HSE06 run on SrCa3Ru2Ga2 in Cm finished: conventional cell volume (32 atoms) = 957.2 Å³
r²SCAN run on TiNbV2N4 in P4/mmm finished: unit cell volume = 75.77 Å³, number of atoms in the cell = 8
r²SCAN run on Ca28Al11 in Imm2 finished: conventional cell volume (Z = 2) = 2533 Å³, volume per atom = 32.48 Å³
PET-MAD-S 1.6 (machine-learned potential) run on Ag3Ge in P6_3/mmc finished: unit cell volume (8 atoms) = 138.7 Å³
PBE+D3(BJ) run on yttrium sesquiselenide (Y2Se3) in R-3m finished: unit cell volume (hexagonal axes, 15 atoms) = 412.4 Å³
SCAN run on CaC2-type barium peroxide finished: unit cell volume (6 atoms) = 99.07 Å³, volume per atom = 16.51 Å³
r²SCAN run on silver metavanadate (AgVO3) in Fd-3m finished: volume of the unit cell = 959.0 Å³, number of formula units Z = 16
rigid-ion Morse (force field) run on zirconium germanate (ZrGeO4) in I-4m2 (remark: doubtful: it relaxed to a cell whose proportions differ from the given one's by over 8%) finished: volume of the conventional unit cell = 147.9 Å³, number of formula units Z = 2
r²SCAN run on Ba6Cu11F34 in P-1 finished: unit cell volume = 691.1 Å³, number of atoms in the cell = 51, volume per atom = 13.55 Å³
HSE06 run on KTl7S8O24F8 in Cm finished: volume of the unit cell (Z = 2) = 1668 Å³
GGA-PBE run on Hf2Ni2GeSi3 in Pm finished: unit cell volume (8 atoms) = 131.4 Å³
r²SCAN run on Sc3Mn18Sn19 in P6/mmm finished: unit cell volume = 792.0 Å³, number of formula units Z = 1